Calculated properties

- cubic Laves phase HfZn2: r2SCAN unit cell volume (24 atoms) 386.9 Å³
- HfZrTi2Se8 (C2/m): rVV10 unit cell volume 580.4 Å³, number of atoms in the cell 24, volume per atom 24.19 Å³
- orthorhombic CuGa2Te4 (Ama2): r2SCAN unit cell volume 823.1 Å³, number of atoms in the cell 28
- orthorhombic CaMgP2Sr (Cmc2_1): OFR2 unit cell volume 486.0 Å³, number of atoms in the cell 20, volume per atom 24.30 Å³